ReC2 (P6_3/mmc)
functional: PET-OMat-S (machine-learned potential)
lowest zone-center optical phonon frequency (negative if imaginary): -88.53 cm^-1

GaAl2PN4 (I-42m)
functional: PET-OMat-S (machine-learned potential)
lowest zone-center optical phonon frequency (negative if imaginary): -73.80 cm^-1

HfWNbC3 (P3m1)
functional: PBEsol
lowest zone-center optical phonon frequency (negative if imaginary): 101.7 cm^-1

V3Rh (Pm-3n)
functional: LDA
lowest zone-center optical phonon frequency (negative if imaginary): 151.2 cm^-1

VNbC (I-4m2)
functional: PET-MAD-S 1.6 (machine-learned potential)
lowest zone-center optical phonon frequency (negative if imaginary): 180.8 cm^-1

WSiAs (P4/nmm)
functional: PBEsol
lowest zone-center optical phonon frequency (negative if imaginary): 115.0 cm^-1

ordered Hg0.5Zn0.5S (P6_3mc)
functional: Stillinger-Weber (force field)
lowest zone-center optical phonon frequency (negative if imaginary): 39.07 cm^-1

RuNi3Si4 (R3)
functional: SevenNet-0 (machine-learned potential)
lowest zone-center optical phonon frequency (negative if imaginary): 100.7 cm^-1

luzonite Cu3AsS4
functional: r2SCAN
lowest zone-center optical phonon frequency (negative if imaginary): 74.95 cm^-1

NiIn2 (I4/mcm)
functional: PBEsol
lowest zone-center optical phonon frequency (negative if imaginary): 87.93 cm^-1
phonon-limited in-plane resistivity ρab at 300 K: 8.911 micro-ohm cm
phonon contribution to the c-axis resistivity at 300 K: 14.56 micro-ohm cm
dimensionless electron–phonon coupling λel-ph: 0.399
mean free path of electrons at 300 K: 11.37 nm

beta-InSe, +0.8% biaxial strain in the (0001) plane
functional: PBE+D3(BJ)
lowest zone-center optical phonon frequency (negative if imaginary): 12.59 cm^-1

LuZnSn (F-43m)
functional: PET-OMAD-S (machine-learned potential)
lowest zone-center optical phonon frequency (negative if imaginary): 126.5 cm^-1

LaRuGa (P4/nmm)
functional: PBEsol
lowest zone-center optical phonon frequency (negative if imaginary): 76.52 cm^-1
phonon-limited in-plane resistivity ρab at 300 K: 52.08 micro-ohm cm
phonon contribution to the c-axis resistivity at 300 K: 54.17 micro-ohm cm
dimensionless electron–phonon coupling λel-ph: 0.308
mean free path of electrons at 300 K: 6.019 nm

6H-SiC
functional: PBEsol
lowest zone-center optical phonon frequency (negative if imaginary): 139.7 cm^-1
average lattice thermal conductivity at 300 K: 363.3 W/m·K
phonon thermal conductivity perpendicular to the c-axis at 300 K: 413.8 W/m·K
lattice thermal conductivity κL along c at 300 K: 262.2 W/m·K
mean phonon thermal conductivity κph at 300 K, excluding phonon-isotope scattering: 409.7 W/m·K
experiment: thermal conductivity 4.9 W/(cm K) (6H, 293 K, doping 1e17 cm-3), thermal conductivity 4.9 W/(cm K) (6H, single crystal, in the basal plane, 300 K, n-type, N impurity 1e17 per cm3, longitudinal heat flow), thermal conductivity 273 W/(m K) (6H, single crystal, along c, 300 K, semi-insulating)

YScIn2N4 (R3m)
functional: PBEsol
lowest zone-center optical phonon frequency (negative if imaginary): 88.72 cm^-1
average electronic part of the relative permittivity: 9.919
average lattice thermal conductivity at 300 K: 6.968 W/m·K
phonon thermal conductivity perpendicular to the c-axis at 300 K: 8.000 W/m·K
mean phonon thermal conductivity κph at 300 K, excluding phonon-isotope scattering: 6.971 W/m·K
long-wavelength index of refraction (isotropic average): 3.149

CuAu-ordered Ga0.5Al0.5As (P-4m2)
functional: PBEsol
lowest zone-center optical phonon frequency (negative if imaginary): 81.19 cm^-1

HfNbB2 (R-3m)
functional: r2SCAN
lowest zone-center optical phonon frequency (negative if imaginary): 181.4 cm^-1

PdCuSnSb (P3m1)
functional: PBEsol
lowest zone-center optical phonon frequency (negative if imaginary): 107.9 cm^-1
phonon-limited in-plane resistivity ρab at 300 K: 9.523 micro-ohm cm
phonon contribution to the c-axis resistivity at 300 K: 14.13 micro-ohm cm
dimensionless electron–phonon coupling λel-ph: 0.419
mean free path of electrons at 300 K: 10.22 nm

ZrTaGe2 (P4/mmm)
functional: r2SCAN
lowest zone-center optical phonon frequency (negative if imaginary): 80.64 cm^-1
phonon-limited in-plane resistivity ρab at 300 K: 59.21 micro-ohm cm
phonon contribution to the c-axis resistivity at 300 K: 38.63 micro-ohm cm
dimensionless electron–phonon coupling λel-ph: 0.810
mean free path of electrons at 300 K: 3.272 nm

Ta3VO10 (Pm), +1.5% biaxial strain in the (100) plane
functional: PBEsol
lowest zone-center optical phonon frequency (negative if imaginary): -170.0 cm^-1

ordered Si0.125Ge0.875 (P-43m)
functional: SevenNet-l3i5 (machine-learned potential)
lowest zone-center optical phonon frequency (negative if imaginary): 83.99 cm^-1

LaZn3 (Pm-3m)
functional: PBEsol
lowest zone-center optical phonon frequency (negative if imaginary): -43.22 cm^-1

YPtP (F-43m)
functional: PBEsol
lowest zone-center optical phonon frequency (negative if imaginary): 138.2 cm^-1

wurtzite CdTe (P6_3mc), +1.5% uniaxial strain along [1-100], other dimensions held
functional: Stillinger-Weber (force field)
lowest zone-center optical phonon frequency (negative if imaginary): 47.30 cm^-1